Q: What does r²SCAN give for Sn3PbCl8 (Cm, monoclinic)?
A: The mean distance from Pb to its 7 nearest neighbours is 3.008 Å and the mean distance from Sn to its 7 nearest neighbours is 2.997 Å.